When P63/mmc Cr2AlC(0001) deposited on P-3m1 Mg3Nb6O11(11-20) is calculated with r2SCAN+rVV10, the shortest distance across is 1.92 Å and the interface dipole is 1.30 eV.